Computed values

1. CuAu-I ordered InGaAs2 (P-4m2, tetragonal), S_As-H_i, long-range-ordered alloy: HSE (remark: shallow levels aren't counted) most positive stable charge state 2 e, lowest stable charge state q_min 0 e
2. wurtzite ZnO (P63mc, hexagonal), Ag_Zn-Ga_Zn: HSE (remark: shallow levels aren't counted) most positive stable charge state 1 e, lowest stable charge state q_min 0 e
3. 2H-AlN, Si_Al: HSE (remark: shallow levels aren't counted) most positive stable charge state 1 e, lowest stable charge state q_min -1 e
4. hafnium zirconium oxide HfZrO4 (Pc, monoclinic), La_Zr-Mg_Hf, long-range-ordered alloy: HSE (remark: the host may rearrange around La_Zr–Mg_Hf(+2); shallow levels aren't counted) most positive stable charge state 2 e
5. beta-Ga2O3 (C2/m, monoclinic), C_O-Mg_Ga: HSE (remark: C_O–Mg_Ga(+5) has rearranged away from the named sites; C_O–Mg_Ga(+5) may not be converged; the host may rearrange around C_O–Mg_Ga(+5); shallow levels aren't counted) most positive stable charge state 5 e
6. monoclinic HfO2 (P21/c), Ta on Hf's site next to interstitial N: HSE (remark: Ta_Hf–N_i can rearrange into a lower defect; shallow levels aren't counted) most positive stable charge state 4 e, lowest stable charge state q_min -4 e
7. MgO (Fm-3m), Li on Mg's site next to Ti on Mg's site: HSE (remark: shallow levels aren't counted) most positive stable charge state 1 e, lowest stable charge state q_min -1 e
8. cubic Y2O3, Si_Y-V_Y: HSE (remark: Si_Y–v_Y(+2) can rearrange into a lower defect; the host may rearrange around Si_Y–v_Y(+2); a lower state of Si_Y–v_Y(+2) may be missing; shallow levels aren't counted) most positive stable charge state 2 e